Calculated properties

- NbCo₆Ti₅ [Cmmm, No. 65]: r2SCAN+rVV10 theoretical bandgap energy 0.00 eV
- Ga₃Al₂SbN₃As₃ [P31m, No. 157]: MACE-MPA-0 (machine-learned potential) volume 17.9 Å^3/atom
- In₇Te₁₀ [R32, No. 155], F interstitial defect: the study of a defect (r2SCAN+rVV10, against HSE06's band edges) energy of formation of the defect with the Fermi energy at the gap centre, in the growth limit that favours it 0.56 eV, interstitial E_f at E_F = E_g/2 (elemental chemical potential) -3.00 eV
- Ta4Al5 [I4/mmm]: HSE06 near-Fermi-level density of states (DOS, window half-width ≈ 0.2 eV) 0.284 states/eV per atom
- MnIr4 [I4/m], (110) surface, ending in half a plane of Mn over Ir: r2SCAN outward displacement of the outermost Mn atoms relative to the slab centre -0.09 angstrom
- HfZrRh4Zn2 [P4/mmm]: r2SCAN ω_p 2.89 eV, √⟨v_F²⟩ 5.38 ×10⁵ m/s, electrical resistivity times electron MFP 34.5 ×10⁻¹⁶ Ω m², ħω_p,min 2.86 eV, max. plasma freq. 2.96 eV, product of bulk resistivity and mean free path (ρ_0λ) along the optimal axis 32.5 ×10⁻¹⁶ Ω m²
- Ta2Ni on N-terminated diamond(001): r2SCAN interface energy 2.44 J/m2
- MnInMoF₆ [P-31c, No. 163], at 300 kelvin: r2SCAN+U median free path of the heat carriers 1.8 nm, median phonon group velocity (heat-carrying modes) 1.4 km/s, median lifetime of heat-carrying phonons 1.5 ps
- C5H4CuNS [C2/c]: r2SCAN+rVV10 effective mass of electrons 10.00 m_e
- Lu₃U₂O₁₀ [C2/m, No. 12]: r2SCAN+U Lu 5d PDOS per atom integrated over occupied states 1.1, VBM-referenced center of mass of the occupied Lu 5d partial DOS -4.28 eV, Lu 4f PDOS per atom integrated over occupied states 14, VBM-referenced center of mass of the occupied Lu 4f partial DOS -3.12 eV, U 6d PDOS per atom integrated over occupied states 1.5, VBM-referenced center of mass of the occupied U 6d partial DOS -5.07 eV
- Nb3Ir4In2Sb3 [P-43m]: r2SCAN+rVV10 volume 20.0 Å^3/atom
- cubic FeSi(100)/cubic GeTe(100): r2SCAN+rVV10 with HSE06 band edges valence band offset (FeSi relative to GeTe) -0.88 eV, conduction band offset (FeSi relative to GeTe) 0.29 eV
- hexagonal triuranium octaoxide: r2SCAN formation energy from the elements -3.43 eV atom⁻¹ [experimental value: U3O8 (alpha): formation enthalpy = -3574.8 kJ/mol (298 K)]
- Hf₂Ni₂Al [Cmmm, No. 65]: r2SCAN unscreened free-carrier plasma energy ħω_p 4.67 eV, smallest principal Drude plasma energy ħω_p 3.28 eV, lowest-energy plasmon 16.10 eV, LSPR quality factor −ε′/ε″ (λ = 633 nm) 0.01, solar absorptance of an opaque sample 41 %, visible light transmission (VLT) through a 10 nm film 27 %
- CrAsSe₄ [C2/m, No. 12]: HSE06 theoretical bandgap energy 0.00 eV
- Pt₃BiSb₂(010) slab [Cmcm, No. 63]: PBEsol specific surface energy 0.62 J/m2
- Fe₃GaC [R-3m, No. 166]: r2SCAN real relative permittivity (n² − k²) at 633 nm 6.7, imaginary part of the dielectric function at 633 nm 14
- tetragonal CuAlSe₂(110)/cubic CaS(100): r2SCAN+rVV10 with HSE06 band edges valence band offset (CuAlSe₂ relative to CaS) 1.06 eV, conduction band offset (CuAlSe₂ relative to CaS) -0.0215 eV
- GaRhF₆ [C2/m, No. 12]: HSE06 theoretical electronic band gap of a single layer 4.14 eV
- SrCF [C2/m, No. 12], O-for-F substitution, in the growth limit that most favours this defect: r2SCAN with HSE06 band edges E_form at the VBM (q = +1) -0.78 eV, E_form at the VBM (q = -1) 4.75 eV
- MgMnF₆ [R-3, No. 148]: r2SCAN (remark: the magnetic order is undecided) total magnetic moment per atom 0.38 μB/atom
- BaCuAl₆ [P4/mmm, No. 123]: rSCAN theoretical bandgap energy 0.00 eV
- CaCu₂Ge [P6₃/mmc, No. 194]: r2SCAN volume 18.4 Å^3/atom
- CrTi₂HfC₂N₂ [Cm, No. 8], superlattice with 4/4 periodicity: PBEsol average bond length from N to its 6 closest atoms 2.163 angstrom, average bond length from C to its 6 closest atoms 2.138 angstrom
- Ca₆ZrS₈ [Fm-3m, No. 225], CB electrons: HSE06 with spin–orbit coupling peak relaxation-time-normalized power factor at room temperature 12 ×10¹⁰ W/(m K² s), peak relaxation-time-normalized power factor at 600 K 32 ×10¹⁰ W/(m K² s), peak relaxation-time-normalized power factor at 900 K 47 ×10¹⁰ W/(m K² s)
- ordered CdS₀.₈Se₀.₂(11-20) slab [R-3m, No. 166], d_slab = 7.7 Å: r2SCAN theoretical bandgap energy 0.63 eV
- Y₅Au₄Al [P4/mmm, No. 123]: r2SCAN EFG tensor eigenvalue V_zz for Al -0.69 ×10²¹ V/m², EFG asymmetry (Al) 0.00, magnitude of the Al quadrupole coupling constant 2.46 MHz, highest pure quadrupole resonance frequency of aluminum 0.737 MHz
- Sr2Ca3Si7 [P-62m]: r2SCAN interband contribution to ε_2 at 0.5 eV 18, interband contribution to ε_2 at 0.75 eV 24, interband contribution to ε_2 at 1 eV 14, interband contribution to ε_2 at 1.25 eV 10, interband contribution to ε_2 at 1.5 eV 9.6, interband contribution to ε_2 at 2 eV 9.0
- tetragonal diiron boride [I4/mcm, No. 140]: PBEsol+DMFT largest lasting magnetic moment of any d shell in the paramagnetic regime 1.049 Bohr magnetons, largest instantaneous d-shell magnetic moment 2.019 Bohr magnetons, quasiparticle mass enhancement 2.430
- MgZnO (Mg fraction 0.25)/Mg₀.₂₅Cd₀.₀₆₂₅Zn₀.₆₈₇₅O interface, coherently strained to (10−10)-oriented GaN: HSE06 with spin–orbit coupling (remark: this method failed a lab check: barrier for holes) valence band offset (Mg₀.₂₅Zn₀.₇₅O relative to Mg₀.₂₅Cd₀.₀₆₂₅Zn₀.₆₈₇₅O) -0.0123 eV
- non-crystalline O-Al-Mg (28.6 at.% Al and 14.3 at.% Mg, balance O), Hf-for-Al substitution, averaged over sites, E_F = E_VBM, μ_Hf from hcp Hf and μ_Al from fcc Al: r2SCAN (remark: the same calculation in HSE06 failed its lab check; a learned potential made the glass) formation energy in charge state +1 -2.71 eV, formation energy in charge state 0 1.30 eV, formation energy in charge state -1 5.36 eV
- CaAg₄Zn₂ [I4/mmm, No. 139]: r2SCAN resistivity temperature coefficient α at room temperature 0.35 % per K, volume resistivity at 77 K 2.4 μΩ-cm, electrical resistivity ρ at room temperature of a 8 nm wire oriented along the most favourable of the three axes 26 μΩ-cm, 300 K current-weighted mean free path of conduction electrons 11 nm, Drude relaxation time at room temperature 11 fs, κ_el at room temperature from the Wiedemann–Franz relation 61 W m⁻¹ K⁻¹